Li₂SO₄ (Fddd, no. 70) was studied in DFT (PBEsol), where its cell volume V (56 atoms) equals 559.8 Å³ and its volume per atom equals 9.996 Å³. PdMgLa (P6̄2m, no. 189) was studied in DFT (r2SCAN), where its cell volume V (Z = 3) equals 216.4 Å³. Within DFT (r2SCAN), Gd6Ir2Al (Immm) is found to have a cell volume V of 941.8 Å³ and a number of atoms in the cell of 36. Within DFT (PBE), SnSiGe₂S₈ (C2, no. 5) is found to have a cell volume V of 617.7 Å³ and a number of formula units Z of 2. Within PET-MAD-S 1.6 (machine-learned potential), Ru₃WTi₂ (Cmmm, no. 65) is found to have a cell volume V (Z = 2) of 177.2 Å³. WNb (R3̄m, no. 166) was studied in MACE-MPA-0 (machine-learned potential), where its cell volume V (hexagonal axes, 6 atoms) equals 105.8 Å³ and its volume per atom equals 17.63 Å³. AlB2-type TiB₂ (P6/mmm, no. 191) was studied in DFT (r2SCAN), where its cell volume V (Z = 1) equals 25.53 Å³. Within DFT (r2SCAN), La2Ni9Zn8 (R-3m) is found to have a cell volume V (hexagonal axes) of 803.1 Å³ and a number of formula units Z of 3. Within r2SCAN+U+rVV10, CoCuI₃ (P6₃, no. 173) is found to have a cell volume V (10 atoms) of 305.0 Å³. Hf₄S₅Se₂Te (Cm, no. 8) was studied in PET-MAD-S 1.6 (machine-learned potential), where its cell volume V equals 592.6 Å³ and its number of formula units Z equals 2. Rh₂TaMg (I4/mmm, no. 139) was studied in DFT (r2SCAN), where its cell volume V (8 atoms) equals 121.6 Å³. Within r2SCAN+rVV10, BiTe₂ (C2/m, no. 12) is found to have a cell volume V (Z = 8) of 842.6 Å³.